According to r²SCAN, Si3Sn (Cmcm) has a distance from tin to the furthest atom in its first coordination sphere of 2.677 Å.